First-principles data

With r²SCAN+rVV10, we obtain for amorphous Zr58Pb37Ba5 oxide (remark: a learned potential made the glass) a mass density of 6.42 g/cm³.
Calculations on cubic Cr21Mo2C6 [#225] with r²SCAN yield a ρ of 7.33 g/cm³.
With r²SCAN, we obtain for tetragonal In2HgSc [#123] a ρ of 8.942 g/cm³, an avg. NN distance r_NN of 3.140 angstrom, a cell length a of 4.475 angstrom, a lattice constant c of 4.407 angstrom and a mean distance between the mercury site and the 12 closest atoms of 3.148 angstrom.
With revTPSS, we obtain for tetragonal ordered Y2In0.5Al0.5Si2 [#83] a ρ of 4.94 g/cm³ and a N(E_F) of 0.31 per eV per atom.
With HSE, we obtain for trigonal SnCsO6I [#149] a ρ of 4.740 g/cm³, an avg. NN distance r_NN of 2.039 angstrom, a cell length a of 5.305 angstrom, a lattice constant c of 6.820 angstrom and a mean distance between the tin site and the 6 closest atoms of 2.071 angstrom.
Calculations on Co5Ir [P-3m1] with r²SCAN yield a ρ of 11.54 g/cm³, a cohesive energy per atom of 5.06 eV atom⁻¹ and a N(E_F) of 0.72 per eV per atom.
With r²SCAN, we obtain for Sr3Ca5 [Cmmm] a ρ of 2.01 g/cm³.
Calculations on CoGaS3 [P-3m1] with r²SCAN+rVV10 yield a ρ of 4.23 g/cm³ and a cohesive energy per atom of 4.04 eV atom⁻¹.
Calculations on CeIr2 [Fd-3m] (no spin) with r²SCAN yield a ρ of 15.99 g/cm³, a cohesive energy per atom of 6.90 eV atom⁻¹ and a N(E_F) of 1.625 per eV per atom.
Calculations on YNiIn [P-62m] with r²SCAN yield a ρ of 7.26 g/cm³, a formation energy with respect to competing phases of 3 meV per atom, a cohesive energy per atom of 4.27 eV atom⁻¹ and a N(E_F) of 0.89 per eV per atom.
Calculations on Nb31VGe15B [Cm] with r²SCAN yield a ρ of 8.27 g/cm³, a cohesive energy per atom of 6.08 eV atom⁻¹ and a N(E_F) of 0.361 per eV per atom.
With HSE, we obtain for orthorhombic ordered K0.5Na0.5NbO3 [#38] a ρ of 4.526 g/cm³, an avg. NN distance r_NN of 2.028 angstrom, a cell length a of 7.839 angstrom, a b-axis lattice constant of 5.652 angstrom, a lattice constant c of 5.696 angstrom and a mean distance between the sodium site and the 12 closest atoms of 2.808 angstrom. In the lab, K0.5Na0.5NbO3 (alloy, monoclinic perovskite) shows a density of 4.54 g/cm³ (ceramic, X-ray density, X-ray diffraction).
Calculations on orthorhombic MgCu3O4 [#25] with r²SCAN yield a ρ of 5.80 g/cm³.
Calculations on monoclinic ordered Na0.75Li0.25GaSi2O6 [#3] with r²SCAN yield a ρ of 3.85 g/cm³, a formation energy with respect to competing phases of 6 meV per atom and a cohesive energy per atom of 5.74 eV atom⁻¹.
Calculations on monoclinic La3CaC6 [#5] with r²SCAN yield a ρ of 5.19 g/cm³, a cohesive energy per atom of 6.20 eV atom⁻¹ and a N(E_F) of 0.375 per eV per atom.
Calculations on trigonal Zr12Au4C9Bi6 [#147] with r²SCAN yield a ρ of 9.38 g/cm³, a formation energy with respect to competing phases of 62 meV per atom, a cohesive energy per atom of 5.99 eV atom⁻¹ and a N(E_F) of 0.22 per eV per atom.